First-principles data

With DFT (LDA), we obtain for Ag1 Al1 Hg2 Te4 (I-42m) a cell volume (16 atoms) of 495.2 Å³.
Calculations on Ca5 Se6 Sr1 (C2/m) with hybrid DFT (HSE06) yield a cell volume (Z = 2) of 648.6 Å³ and a volume per atom of 27.03 Å³.
With MS0, we obtain for Al2 Ga1 In1 P4 (P-42m) a cell volume of 173.6 Å³, a number of formula units Z of 1 and a volume per atom of 21.70 Å³.
Calculations on Bi1 Rb2 S4 Y1 (P2/m) with HSE06+D3 yield a cell volume (8 atoms) of 213.2 Å³.
With DFT (r2SCAN), we obtain for Nd6CdSi2S14 (P3) a cell volume of 521.2 Å³, a number of atoms in the cell of 23 and a volume per atom of 22.66 Å³.
Calculations on Hf1 Ni2 Sb2 Zn1 (I-42d) with DFT (r2SCAN) yield a cell volume (Z = 4) of 433.2 Å³.
Calculations on Ga1 Ni1 O3 (R3m) with r2SCAN+U yield a cell volume (hexagonal axes, Z = 3) of 150.3 Å³.
With DFT (r2SCAN), we obtain for Ga4 Tb1 Ti2 (I4/mmm) a cell volume of 247.8 Å³ and a number of atoms in the cell of 14.
With DFT (r2SCAN), we obtain for Cd1 Hg1 Se2 (R3m) a cell volume (hexagonal axes) of 700.7 Å³, a number of formula units Z of 6 and a volume per atom of 29.20 Å³.
With PET-OMAD-S (machine-learned potential), we obtain for Mg7 Zn1 (P-6m2) a cell volume of 168.4 Å³ and a number of formula units Z of 1.
With PET-OMat-S (machine-learned potential), we obtain for Ag1 Au2 Cu1 (Fm-3m) a cell volume of 264.4 Å³ and a number of formula units Z of 4.
Calculations on H7 Pd8 (Fm-3m) with DFT (r2SCAN) yield a cell volume of 543.6 Å³, a number of atoms in the cell of 60 and a volume per atom of 9.060 Å³.
Calculations on Ca2 Hf1 N4 Pu1 (P2/m) with DFT (r2SCAN) yield a cell volume of 112.0 Å³, a number of atoms in the cell of 8 and a volume per atom of 14.00 Å³.
Calculations on Ge1 Mg1 S2 (P4/mmm) with DFT (LDA) yield a cell volume (Z = 1) of 71.06 Å³ and a volume per atom of 17.76 Å³.
Calculations on Pd1 Pt1 Si2 (P4mm) with DFT (r2SCAN) yield a cell volume (Z = 1) of 57.57 Å³.
Calculations on Se1 V1 (Cmcm) with DFT (r2SCAN) yield a cell volume of 147.6 Å³, a number of formula units Z of 4 and a volume per atom of 18.45 Å³.
With rev-vdW-DF2, we obtain for Bi1 Sb1 Se2 Te1 (R3m) a cell volume (hexagonal axes) of 448.2 Å³ and a number of formula units Z of 3.
With DFT (r2SCAN), we obtain for S2 Se1 Te2 Zn5 (R3m) a cell volume (hexagonal axes) of 710.7 Å³ and a number of atoms in the cell of 30.
Calculations on Zn2SiO4 (I-42d) with rigid-ion Morse (force field) yield a cell volume of 317.1 Å³ and a number of formula units Z of 4.
Calculations on C1 Pb1 Zr3 (Pnma) with DFT (r2SCAN) yield a cell volume (Z = 4) of 386.0 Å³ and a volume per atom of 19.30 Å³.
Calculations on Al1 Ba3 F1 O4 (I4/mcm) with r2SCAN+rVV10 yield a cell volume (36 atoms) of 594.0 Å³ and a volume per atom of 16.50 Å³.
Calculations on Cu1 Te4 V2 (Pm) with r2SCAN+rVV10 yield a cell volume of 172.3 Å³ and a number of formula units Z of 1.
Calculations on Ca2 Pd9 Zn8 (R-3m) with DFT (r2SCAN) yield a cell volume (hexagonal axes, Z = 3) of 946.8 Å³ and a volume per atom of 16.61 Å³.
With DFT (r2SCAN), we obtain for Ag1 Au1 Sn1 (F-43m) a cell volume of 268.5 Å³, a number of atoms in the cell of 12 and a volume per atom of 22.37 Å³.